DFT results

- ZnSbI (Cmcm): r2SCAN+rVV10 shifted to the HSE06 gap refractive index at 589 nm (along a) 3.13, refractive index at 589 nm (along b) 2.90, refractive index at 589 nm (along c) 3.04
- (1 0 -1)-oriented Ba<sub>3</sub>Sn<sub>2</sub>P<sub>4</sub> surface (P2<sub>1</sub>/c), Sn-terminated, with P beneath, from the bulk band edges: r2SCAN+rVV10 surface electron affinity 2.79 eV
- LaAgIn<sub>5</sub> (P4/mmm), under biaxial strain of -1.5% in the (001) plane: DFT (PBEsol) energy relative to the unstrained cell 2.624 meV/atom, mean in-plane stress, positive in tension -1.181 GPa
- La<sub>2</sub>Mg<sub>3</sub>Ni<sub>2</sub>In (Cm): DFT (r2SCAN) shear modulus 30.0 GPa, Young's modulus 76.8 GPa, Poisson ratio 0.28, density 5.46 g/cm³, hydrostatic bulk modulus 58.1 GPa, universal anisotropy index 1.1
- orthorhombic CaVO<sub>3</sub> (Pnma): hybrid DFT (HSE06) calculated band gap 0.00 eV
- BaGe<sub>2</sub>As<sub>2</sub> (P4<sub>2</sub>mc), Sn-for-As substitution, in the growth limit that most favours this defect: r2SCAN+rVV10 with HSE06 band edges formation energy with Fermi level at valence band top (charge 0) 1.54 eV, formation energy with Fermi level at valence band top (charge -1) 1.83 eV
- CaBiIrO6 (P-31c): DFT (r2SCAN) electrons per atom (filled shells, Bi 6s) 1.6, band centre from the Fermi level (filled shells, Bi 6s) -8.66 eV, electrons per atom (filled shells, Bi 6p) 1.2, band centre from the Fermi level (filled shells, Bi 6p) -4.56 eV, electrons per atom (filled shells, Ir 5d) 6.0, band centre from the Fermi level (filled shells, Ir 5d) -5.27 eV
- Ce<sub>2</sub>TeS<sub>2</sub> (P-3m1): r2SCAN+rVV10 calculated least direct gap 0.74 eV, calculated band gap with spin-orbit coupling 0.45 eV
- TeSe<sub>2</sub> (C2): r2SCAN+rVV10 highest phonon frequency 217 cm-1, mean phonon frequency 115 cm-1, Debye temperature of the mean phonon frequency 221 K, widest phonon gap 27 cm-1, zero point energy 21.4 meV/atom, isochoric specific heat at 298 K 0.254 J/(g K)
- HgNb<sub>2</sub>O<sub>6</sub> (Pbcn): DFT (r2SCAN) density 6.91 g/cm³, energy above competing phases -2 meV/atom, cohesive energy 5.73 eV/atom
- MgNiP (P-6m2): WC density of states within about 0.2 eV of the Fermi level 0.400 states/eV per atom, mean Fermi velocity 7.052 10⁵ m/s
- Sc<sub>3</sub>Sb<sub>2</sub>S (P-3m1), neutral missing S atom, simulation box of 24 atoms: mBEEF density of states within about 0.4 eV of the Fermi level 0.388 states/eV per atom
- Li<sub>2</sub>AgI<sub>3</sub> (C2/m): hybrid DFT (HSE06) calculated band gap 3.58 eV
- ordered Ga<sub>0.25</sub>Al<sub>0.75</sub>N (Pmn2<sub>1</sub>): DFT (r2SCAN) elastic constant (C44) 115 GPa, elastic constant (C55) 115 GPa, elastic constant (C66) 129 GPa
- Ti<sub>2</sub>TaNb<sub>8</sub> (C2/m): DFT (r2SCAN) reflectance (450 nm) 52 %, reflectance (550 nm) 52 %, reflectance (633 nm) 58 %, reflectance (650 nm) 61 %
- MgPb<sub>2</sub>SnTeS<sub>3</sub> (Pm): DFT (r2SCAN) (remark: doubtful) mean electron effective mass 0.23 electron masses
- FrLuSe<sub>2</sub> (R-3m): HSE12s calculated smallest direct gap 2.882 eV, hole mass (harmonic mean over directions) 0.461 m_e
- Y5Sc4Mg (P2/m): DFT (r2SCAN) bulk modulus 46 GPa
- Ca<sub>3</sub>NiGa<sub>3</sub>Ge<sub>2</sub> (P-62m): DFT (r2SCAN) shear modulus 47.6 GPa, Young's modulus 115 GPa, Poisson ratio 0.21, density 5.01 g/cm³, hydrostatic bulk modulus 66.4 GPa, universal anisotropy index 0.29
- ordered K<sub>0.5</sub>Li<sub>0.5</sub>ZnBr<sub>3</sub> (C2/c): r2SCAN+SOC valence spin splitting 0.00 meV, valence spin splitting coefficient α 0.00 eV Å, conduction spin splitting 0.00 meV, conduction spin splitting coefficient α 0.00 eV Å
- CuBS<sub>2</sub>(101) covered by SrCN<sub>2</sub>(11-20): r2SCAN+rVV10 with HSE06 band edges valence offset (film less substrate) -0.855 eV, conduction offset (film less substrate) 0.816 eV
- InSbS<sub>3</sub> (Cmc2<sub>1</sub>): HSE06+D3(BJ) lowest optical phonon at the zone centre (negative if imaginary) 34.84 cm⁻¹
- CrMnPt<sub>2</sub> (P4/mmm): DFT (r2SCAN) formation energy -0.64 eV per atom
- Sc<sub>3</sub>Mg<sub>2</sub>Ag<sub>4</sub> (P-3m1): DFT (r2SCAN) absorption of a small sphere in water (400 to 700 nm) 26 μm²/μm³, absorption of a small sphere in water (700 to 1350 nm) 6.0 μm²/μm³
- WOF<sub>4</sub> (I4), H interstitial defect, in the growth limit that most favours this defect: r2SCAN+rVV10 with HSE06 band edges (remark: further charges may be stable) formation energy with Fermi level in mid gap -0.07 eV
- cubic PrRh₃C (No. 221): DFT (r2SCAN) elastic constant (C11) 284 GPa, elastic constant (C12) 156 GPa, elastic constant (C44) 70.5 GPa
- Cm(OH)<sub>3</sub> (P6<sub>3</sub>/m): DFT (r2SCAN) mean Bader charge (Cm) 2.22 e, mean Bader charge (O) -1.28 e, mean Bader charge (H) 0.54 e
- Ba<sub>3</sub>Ta<sub>2</sub>MoO<sub>9</sub> (P-3m1): r2SCAN+U rms displacement along one axis at 0 K (Ba) 0.035 Å, rms displacement along one axis at 0 K (Ta) 0.026 Å, rms displacement along one axis at 0 K (Mo) 0.030 Å, rms displacement along one axis at 0 K (O) 0.057 Å
- Na2Pd3P3 (Immm): DFT (r2SCAN) volume 17.3 Å³ per atom
- Sr2CaNpN4 (Fmm2), 237Np Mössbauer spectrum: DFT (r2SCAN) isomer shift against NpAl2 (Np) -43 mm/s
- orthorhombic CsRb₂AlBi₂ (No. 72): r2SCAN+rVV10 field gradient Vzz (Bi) -41.5 ×10²¹ V/m², field gradient's asymmetry (Bi) 0.33, quadrupole coupling size (Bi) 423 MHz, highest NQR line (Bi) 69.9 MHz
- amorphous InGaZnO<sub>4</sub>, Ni-for-Zn substitution: hybrid DFT (HSE06) (remark: this method missed its lab check; a learned potential made the glass; only 3 of 6 sites gave a value) standard deviation over sites of the vertical level above valence band (charge +2 to +1) 0.47 eV